First-principles data

Compound	Space group	Theory	Result
V2I3Br3	Pm	r²SCAN+U+rVV10	avg. Bader vol. (V) 10.7 Å3; avg. Bader vol. (I) 43.5 Å3; avg. Bader vol. (Br) 35.8 Å3
Ba6SbP2Cl3	C2/m, no. 12	r²SCAN+rVV10	avg. Bader vol. (Ba) 30.3 Å3; avg. Bader vol. (Sb) 55.0 Å3; avg. Bader vol. (P) 44.3 Å3; avg. Bader vol. (Cl) 37.0 Å3
MgCdZn2Se4	I-42m, no. 121	r²SCAN+rVV10	avg. Bader vol. (Mg) 6.7 Å3; avg. Bader vol. (Cd) 21.6 Å3; avg. Bader vol. (Zn) 14.8 Å3; avg. Bader vol. (Se) 34.9 Å3
K4Ce3PuS8	R-3m, no. 166	r²SCAN+rVV10	avg. Bader vol. (K) 21.2 Å3; avg. Bader vol. (Ce) 20.6 Å3; avg. Bader vol. (Pu) 20.8 Å3; avg. Bader vol. (S) 34.3 Å3
KNaIn2Br4	P2/m, no. 10	r²SCAN+rVV10	avg. Bader vol. (K) 20.6 Å3; avg. Bader vol. (Na) 10.4 Å3; avg. Bader vol. (In) 31.8 Å3; avg. Bader vol. (Br) 42.2 Å3
Mg3Al13	Amm2, no. 38	r2SCAN meta-GGA	avg. Bader vol. (Mg) 6.0 Å3; avg. Bader vol. (Al) 19.5 Å3
Mg3Ir2Cu	Cmmm, no. 65	r2SCAN meta-GGA	avg. Bader vol. (Mg) 5.0 Å3; avg. Bader vol. (Ir) 27.4 Å3; avg. Bader vol. (Cu) 18.8 Å3
BaRu2Ga2C	P4/mmm, no. 123	r2SCAN meta-GGA	avg. Bader vol. (Ba) 24.1 Å3; avg. Bader vol. (Ru) 17.0 Å3; avg. Bader vol. (Ga) 17.9 Å3; avg. Bader vol. (C) 10.4 Å3
C13H9N2O3ReS	P-1	r²SCAN+rVV10	avg. Bader vol. (N) 11.8 Å3; avg. Bader vol. (H) 6.3 Å3; avg. Bader vol. (Re) 13.8 Å3; avg. Bader vol. (C) 10.4 Å3; avg. Bader vol. (O) 19.2 Å3; avg. Bader vol. (S) 30.4 Å3
C8H12BrNO3	P1, no. 1	r²SCAN+rVV10	avg. Bader vol. (C) 7.8 Å3; avg. Bader vol. (H) 6.3 Å3; avg. Bader vol. (O) 14.8 Å3; avg. Bader vol. (N) 9.4 Å3; avg. Bader vol. (Br) 35.0 Å3
ZrMnCu4	F-43m, no. 216	r2SCAN meta-GGA	avg. Bader vol. (Zr) 14.2 Å3; avg. Bader vol. (Mn) 13.9 Å3; avg. Bader vol. (Cu) 13.7 Å3
Mg4PdAg2Au	R-3m	r2SCAN meta-GGA	avg. Bader vol. (Mg) 5.9 Å3; avg. Bader vol. (Pd) 29.4 Å3; avg. Bader vol. (Ag) 26.3 Å3; avg. Bader vol. (Au) 32.5 Å3
ScMg2Sn3	Cmmm, no. 65	r2SCAN meta-GGA	avg. Bader vol. (Sc) 13.4 Å3; avg. Bader vol. (Mg) 7.6 Å3; avg. Bader vol. (Sn) 36.3 Å3
NaCaVO4	Cmcm	r2SCAN meta-GGA	avg. Bader vol. (Na) 8.0 Å3; avg. Bader vol. (Ca) 13.2 Å3; avg. Bader vol. (V) 7.5 Å3; avg. Bader vol. (O) 17.1 Å3
Mg2AuIn8	P4/mmm, no. 123	r2SCAN meta-GGA	avg. Bader vol. (Mg) 8.7 Å3; avg. Bader vol. (Au) 26.1 Å3; avg. Bader vol. (In) 27.9 Å3
Ca2MnN2	C2/m, no. 12	r2SCAN meta-GGA	avg. Bader vol. (Ca) 13.3 Å3; avg. Bader vol. (Mn) 17.8 Å3; avg. Bader vol. (N) 16.8 Å3
Cu3GeSe3S	Cm, no. 8	r2SCAN meta-GGA	avg. Bader vol. (Cu) 14.3 Å3; avg. Bader vol. (Ge) 15.8 Å3; avg. Bader vol. (Se) 26.7 Å3; avg. Bader vol. (S) 23.3 Å3
Pd5AlSn	P4/mmm, no. 123	r2SCAN meta-GGA	avg. Bader vol. (Pd) 18.1 Å3; avg. Bader vol. (Al) 7.3 Å3; avg. Bader vol. (Sn) 17.6 Å3
LiVMoO6	Cm	r2SCAN meta-GGA	avg. Bader vol. (Li) 3.5 Å3; avg. Bader vol. (V) 6.8 Å3; avg. Bader vol. (Mo) 9.1 Å3; avg. Bader vol. (O) 14.2 Å3
MgNi6Ge6	P6/mmm, no. 191	r2SCAN meta-GGA	avg. Bader vol. (Mg) 5.7 Å3; avg. Bader vol. (Ni) 11.7 Å3; avg. Bader vol. (Ge) 16.0 Å3
Mg5Zr	P-1	r2SCAN meta-GGA	avg. Bader vol. (Mg) 15.7 Å3; avg. Bader vol. (Zr) 54.1 Å3
Mn2InO5	Pbam, no. 55	r²SCAN+U	avg. Bader vol. (Mn) 7.5 Å3; avg. Bader vol. (In) 11.9 Å3; avg. Bader vol. (O) 11.8 Å3
CaLaPd4Sn2	P-6m2, no. 187	r2SCAN meta-GGA	avg. Bader vol. (Ca) 13.4 Å3; avg. Bader vol. (La) 21.7 Å3; avg. Bader vol. (Pd) 22.2 Å3; avg. Bader vol. (Sn) 23.9 Å3
Y3PtN	Cmcm, no. 63	r2SCAN meta-GGA	avg. Bader vol. (Y) 16.7 Å3; avg. Bader vol. (Pt) 36.4 Å3; avg. Bader vol. (N) 16.9 Å3